K(110) in contact with CrB-structured NbB(010) was studied in r²SCAN+rVV10, where its reversible work per unit area to separate the interface into two free surfaces equals 0.82 J/m2, its W_adh (upper limit 2 × metal surface energy) equals 0.26 J/m2, its θc equals 0 deg and its metal–substrate distance equals 3.32 Å.

Tb(10-10) with a LaRh(010) overlayer was studied in r²SCAN+rVV10, where its work per unit area to separate the interface into two free surfaces equals 1.91 J/m2, its closest atomic contact across the interface equals 2.67 Å and its contact potential difference Φ(LaRh) − Φ(Tb) equals -0.76 eV.

Pm-3m Ca3PN(110) on Pnma Ca3AsN(100) was studied in r²SCAN+rVV10, where its work per unit area to separate the interface into two free surfaces equals 2.10 J/m2, its closest atomic contact across the interface equals 2.37 Å and its interface dipole equals -0.111 eV.

Sb(0001) in contact with Sr-terminated cubic perovskite-structured SrMoO3(001) was studied in r²SCAN+rVV10, where its reversible work per unit area to separate the interface into two free surfaces equals 0.82 J/m2 and its θc equals 0 deg.

Within r²SCAN+rVV10, Pm-3m YZn(111) on I4/mmm Pa(110) is found to have a work per unit area to separate the interface into two free surfaces of 2.58 J/m2, a closest atomic contact across the interface of 2.92 Å and a contact potential difference Φ(YZn) − Φ(Pa) of 0.146 eV.

CuInS2(110) with an IrP3(110) overlayer was studied in r²SCAN+rVV10, where its work per unit area to separate the interface into two free surfaces equals 1.61 J/m2, its closest atomic contact across the interface equals 2.26 Å and its interface dipole equals -0.66 eV.

Within r²SCAN+rVV10, Fm-3m ErAs(100) on Fm-3m Li2Te(111) (remark: this method failed a lab check: work of separation) is found to have a work per unit area to separate the interface into two free surfaces of 0.67 J/m2.

Within r²SCAN+rVV10, Cmcm MgTi2O5(001) on P42/mnm SnO2(101) is found to have a work per unit area to separate the interface into two free surfaces of 1.76 J/m2, a closest atomic contact across the interface of 1.96 Å and an interface dipole of -0.887 eV.

LiI(110) with a cubic LaAlO3(110) overlayer was studied in r²SCAN+rVV10, where its work per unit area to separate the interface into two free surfaces equals 0.647 J/m2, its closest atomic contact across the interface equals 1.83 Å and its interface dipole equals -0.346 eV.

P2/c GdTaO4(001) on Cmcm Gd3NbO7(010) was studied in r²SCAN+rVV10, where its work per unit area to separate the interface into two free surfaces equals 1.50 J/m2, its closest atomic contact across the interface equals 2.12 Å and its interface dipole equals 0.58 eV.

Within r²SCAN+rVV10, P42/nmc ZrO2(100) on Ama2 Sr2SnS4(010), fit 3 is found to have a work per unit area to separate the interface into two free surfaces of 0.873 J/m2, a closest atomic contact across the interface of 2.33 Å and an interface dipole of 0.379 eV.

Within r²SCAN+rVV10, WS2(0001) with a SnF3(111) overlayer is found to have a work per unit area to separate the interface into two free surfaces of 0.147 J/m2, a closest atomic contact across the interface of 3.16 Å and an interface dipole of -0.203 eV.

Within r²SCAN+rVV10, P4mm BaTiO3(210) on Pm-3m CsBr(110) is found to have a work per unit area to separate the interface into two free surfaces of 0.63 J/m2 and a closest atomic contact across the interface of 2.51 Å.

LiTa3O8(110) with a MgTe(11-20) overlayer was studied in r²SCAN+rVV10, where its work per unit area to separate the interface into two free surfaces equals 0.400 J/m2, its closest atomic contact across the interface equals 1.97 Å and its interface dipole equals 1.49 eV.

BeO(11-20) with a Sb2Te2Se(0001) overlayer was studied in r²SCAN+rVV10, where its work per unit area to separate the interface into two free surfaces equals 0.26 J/m2, its closest atomic contact across the interface equals 3.29 Å and its interface dipole equals 0.16 eV.

Within r²SCAN+rVV10, Ni(001) on Pb-ended PbTiO3(100) (tetragonal perovskite structure) (remark: this method failed a lab check: a work of adhesion's change between two substrates) is found to have a reversible work per unit area to separate the interface into two free surfaces of 1.26 J/m2, a W_adh (upper limit 2 × metal surface energy) of 1.26 J/m2 and a θc of 125 deg.